DFT results

Formula  Symmetry  Functional  Result
dimanganese trioxide  R-3  GGA-PBEsol  unit-cell volume (hexagonal axes, Z = 48) 2324 Å³
GaAl2N3  P63mc  DFT-LDA  unit-cell volume (12 atoms) 126.5 Å³
Li-Mg-Bi compound LiMgBi  P4/nmm  optB88-vdW  unit-cell volume (Z = 2) 142.9 Å³
rutile iridium dioxide  -  MACE-MPA-0 (machine-learned potential)  unit-cell volume 66.66 Å³; number of atoms in the cell 6
CsSrF3  R-3c  GGA-PBE  unit-cell volume (hexagonal axes, 30 atoms) 675.4 Å³
NbPbSrNaO6  F-43m  BEEF-vdW  unit-cell volume (40 atoms) 569.4 Å³; volume per atom 14.23 Å³
Cd4S3Se  Cm  GGA-PBEsol  unit-cell volume 410.2 Å³; number of formula units Z 2
TiAuGeSi  P4/nmm  revTPSS  unit-cell volume (8 atoms) 126.4 Å³
SiIBr3  R3m  rev-vdW-DF2  unit-cell volume (hexagonal axes, Z = 3) 563.4 Å³
beta-bismuth orthoniobate  -  MACE-MPA-0+D3(BJ) (machine-learned potential)  unit-cell volume (24 atoms) 330.4 Å³; volume per atom 13.77 Å³
Na2Cs2SeTe  P4mm  GGA-PBEsol  unit-cell volume 214.7 Å³; number of atoms in the cell 6
Fe7Pt  I4/mmm  vdW-DF2  unit-cell volume 211.4 Å³; number of formula units Z 2